First-principles data

| compound | space group | functional | result |
|---|---|---|---|
| LaRh2Ge2 | P4/nmm | DFT-r2SCAN | mean Bader charge on lanthanum atoms 1.60 e; mean Bader charge on rhodium atoms -0.81 e; mean Bader charge on germanium atoms 0.00 e |
| C19H13CoNO5 | C2/c | r2SCAN+rVV10 | mean Bader charge on nitrogen atoms -0.76 e; mean Bader charge on hydrogen atoms 0.08 e; mean Bader charge on cobalt atoms 1.48 e; mean Bader charge on carbon atoms 0.21 e; mean Bader charge on oxygen atoms -1.15 e |
| Nb6Mo5Si | Immm | DFT-r2SCAN | mean Bader charge on niobium atoms 0.65 e; mean Bader charge on molybdenum atoms -0.56 e; mean Bader charge on silicon atoms -1.08 e |
| KSr2SbBr8 | P2/m | r2SCAN+rVV10 | mean Bader charge on potassium atoms 0.84 e; mean Bader charge on strontium atoms 1.60 e; mean Bader charge on antimony atoms 1.48 e; mean Bader charge on bromine atoms -0.69 e |
| Pd2MnIn | P4/mmm | DFT-r2SCAN | mean Bader charge on palladium atoms -0.72 e; mean Bader charge on manganese atoms 0.86 e; mean Bader charge on indium atoms 0.59 e |
| TiNb2Ir | P42/mmc | DFT-r2SCAN | mean Bader charge on titanium atoms 1.13 e; mean Bader charge on niobium atoms 0.67 e; mean Bader charge on iridium atoms -2.47 e |
| Hg3Te2Br2 | I213 | r2SCAN+rVV10 | mean Bader charge on mercury atoms 0.35 e; mean Bader charge on tellurium atoms 0.08 e; mean Bader charge on bromine atoms -0.60 e |
| CsInF4·2H2O | C2/c | DFT-r2SCAN | mean Bader charge on cesium atoms 0.93 e; mean Bader charge on indium atoms 2.16 e; mean Bader charge on oxygen atoms -1.30 e; mean Bader charge on hydrogen atoms 0.67 e; mean Bader charge on fluorine atoms -0.79 e |
| Y3NbAl8 | R3m | DFT-r2SCAN | mean Bader charge on yttrium atoms 1.38 e; mean Bader charge on niobium atoms 0.20 e; mean Bader charge on aluminum atoms -0.54 e |
| Sc2Pd8Te | P4/mmm | DFT-r2SCAN | mean Bader charge on scandium atoms 1.67 e; mean Bader charge on palladium atoms -0.45 e; mean Bader charge on tellurium atoms 0.27 e |
| Rb2LiPuCl6 | Fm-3m | r2SCAN+U | mean Bader charge on rubidium atoms 0.90 e; mean Bader charge on lithium atoms 0.92 e; mean Bader charge on plutonium atoms 2.03 e; mean Bader charge on chlorine atoms -0.79 e |
| CrSeS | R3m | r2SCAN+rVV10 | mean Bader charge on chromium atoms 1.29 e; mean Bader charge on selenium atoms -0.54 e; mean Bader charge on sulfur atoms -0.75 e |
| CrV3Se6 | R3 | DFT-r2SCAN | mean Bader charge on chromium atoms 1.23 e; mean Bader charge on vanadium atoms 1.37 e; mean Bader charge on selenium atoms -0.89 e |
| NaVS2 | R3m | DFT-r2SCAN | mean Bader charge on sodium atoms 0.86 e; mean Bader charge on vanadium atoms 1.56 e; mean Bader charge on sulfur atoms -1.21 e |
| WFe3 | P4/mmm | DFT-r2SCAN | mean Bader charge on tungsten atoms 0.21 e; mean Bader charge on iron atoms -0.07 e |
| Fr2PSe5 | P-1 | r2SCAN+rVV10 | mean Bader charge on francium atoms 0.81 e; mean Bader charge on phosphorus atoms 0.52 e; mean Bader charge on selenium atoms -0.43 e |
| K5Ti2S6 | C2/c | r2SCAN+rVV10 | mean Bader charge on potassium atoms 0.83 e; mean Bader charge on titanium atoms 1.70 e; mean Bader charge on sulfur atoms -1.26 e |
| Ba2PdTaO6 | Fm-3m | DFT-r2SCAN | mean Bader charge on barium atoms 1.60 e; mean Bader charge on palladium atoms 1.31 e; mean Bader charge on tantalum atoms 2.91 e; mean Bader charge on oxygen atoms -1.24 e |
| Sc3SnS6 | R-3 | DFT-r2SCAN | mean Bader charge on scandium atoms 1.88 e; mean Bader charge on tin atoms 1.47 e; mean Bader charge on sulfur atoms -1.18 e |
| Fr2YCuCl6 | Fm-3m | r2SCAN+rVV10 | mean Bader charge on francium atoms 0.88 e; mean Bader charge on yttrium atoms 2.15 e; mean Bader charge on copper atoms 0.73 e; mean Bader charge on chlorine atoms -0.77 e |
| Sr4N2AtBr | R-3m | r2SCAN+rVV10 | mean Bader charge on strontium atoms 1.42 e; mean Bader charge on nitrogen atoms -2.01 e; mean Bader charge on astatine atoms -0.79 e; mean Bader charge on bromine atoms -0.85 e |
| La12Ni6Te | Im-3 | DFT-r2SCAN | mean Bader charge on lanthanum atoms 0.88 e; mean Bader charge on nickel atoms -1.42 e; mean Bader charge on tellurium atoms -1.55 e |
| K3CeY2Se6 | C2/m | r2SCAN+rVV10 | mean Bader charge on potassium atoms 0.80 e; mean Bader charge on cerium atoms 1.81 e; mean Bader charge on yttrium atoms 1.98 e; mean Bader charge on selenium atoms -1.36 e |
| Hf2MnZn | P4/mmm | DFT-r2SCAN | mean Bader charge on hafnium atoms 1.04 e; mean Bader charge on manganese atoms -1.00 e; mean Bader charge on zinc atoms -1.08 e |
| Na3VO2S2 | Pbca | DFT-r2SCAN | mean Bader charge on sodium atoms 0.88 e; mean Bader charge on vanadium atoms 1.97 e; mean Bader charge on oxygen atoms -1.12 e; mean Bader charge on sulfur atoms -1.18 e |
| BaV2F12 | C2 | r2SCAN+rVV10 | mean Bader charge on barium atoms 1.79 e; mean Bader charge on vanadium atoms 2.62 e; mean Bader charge on fluorine atoms -0.59 e |
| HfPdPt2 | P4/mmm | DFT-r2SCAN | mean Bader charge on hafnium atoms 1.97 e; mean Bader charge on palladium atoms -0.36 e; mean Bader charge on platinum atoms -0.80 e |
| Y6CoBr10 | P-1 | r2SCAN+rVV10 | mean Bader charge on yttrium atoms 1.74 e; mean Bader charge on cobalt atoms -2.85 e; mean Bader charge on bromine atoms -0.76 e |
| Ba4Pd2O | I4/mmm | DFT-r2SCAN | mean Bader charge on barium atoms 1.19 e; mean Bader charge on palladium atoms -1.64 e; mean Bader charge on oxygen atoms -1.48 e |
| BaPtSb2 | Cmcm | r2SCAN+rVV10 | mean Bader charge on barium atoms 1.30 e; mean Bader charge on platinum atoms -1.05 e; mean Bader charge on antimony atoms -0.12 e |
| Zr11Co4Zn9 | Cmmm | DFT-r2SCAN | mean Bader charge on zirconium atoms 1.24 e; mean Bader charge on cobalt atoms -1.44 e; mean Bader charge on zinc atoms -0.87 e |
| Sc2VPt9 | P4/mmm | DFT-r2SCAN | mean Bader charge on scandium atoms 1.72 e; mean Bader charge on vanadium atoms 1.43 e; mean Bader charge on platinum atoms -0.54 e |